{"formula": "Cu2CoCa", "sg": "R3m", "xc": "HISS", "magnetization M [Bohr magnetons per atom]": 0.47}
{"formula": "MoSrF6", "sg": "C2/m", "xc": "PBEsol", "magnetization M [Bohr magnetons per atom]": 0.25}
{"formula": "SrCaLa2Co", "sg": "P4/mmm", "xc": "r²SCAN", "magnetization M [Bohr magnetons per atom]": 0.00}
{"formula": "InGeSb", "sg": "P31", "xc": "r2SCAN+rVV10", "magnetization M [Bohr magnetons per atom]": 0.00}